Calculated properties

compound & symmetry & method & computed excess of the least direct gap over the band gap in TASK [eV] \\
\hline
15R-ZnS & - & TASK & 0.00 \\
ZnAlAsSe & R3m & TASK & 0.00 \\
realgar (As$_{4}$S$_{4}$) & P2$_{1}$/c & TASK & 0.20 \\
K2CuNbSe4 & Fddd & TASK & 0.21 \\